Calculated properties

Calculations on Na$_{15}$Ba$_{12}$PdAs$_{16}$ in Cm with r2SCAN+rVV10 yield a cell volume V (Z = 2) of 2405 Å³.
With r2SCAN, we obtain for Pt$_4$Si in Pmma a cell volume V of 1232 Å³ and a number of formula units Z of 16.
Calculations on CuTaMoS$_4$ in Pmma with PBE yield a cell volume V (14 atoms) of 236.5 Å³ and a volume per atom of 16.89 Å³.
Calculations on pilsenite (Bi$_4$Te$_3$) in R-3m with LDA yield a cell volume V (hexagonal axes) of 699.4 Å³ and a number of atoms in the cell of 21.
Calculations on ZrSiC$_2$ in Cm with PBEsol yield a cell volume V of 420.7 Å³ and a number of formula units Z of 8.
With GFN1-xTB (tight binding), we obtain for ordered InAs$_{0.25}$P$_{0.75}$ in Cm a cell volume V (16 atoms) of 431.1 Å³.
Calculations on Ba$_4$Sc$_8$Ru$_3$RhSb$_4$ in Cmmm with r2SCAN+rVV10 yield a cell volume V (Z = 2) of 1040 Å³ and a volume per atom of 26.01 Å³.
With PET-MAD-S 1.6+D3(BJ) (machine-learned potential), we obtain for SrY$_2$F$_8$ in C2/m a cell volume V (22 atoms) of 287.9 Å³.
With PBEsol, we obtain for A15 Mo$_3$Os in Pm-3n a cell volume V of 120.7 Å³, a number of formula units Z of 2 and a volume per atom of 15.09 Å³.
Calculations on UMo2Ir17 in R-3m with r2SCAN yield a cell volume V (hexagonal axes, 60 atoms) of 883.8 Å³ and a volume per atom of 14.73 Å³.
With optB88-vdW, we obtain for InAg in P6$_3$/mmc a cell volume V of 93.98 Å³, a number of atoms in the cell of 4 and a volume per atom of 23.49 Å³.
Calculations on LiMnTiO$_4$ in P4$_3$22 with r2SCAN+U yield a cell volume V of 296.8 Å³ and a number of formula units Z of 4.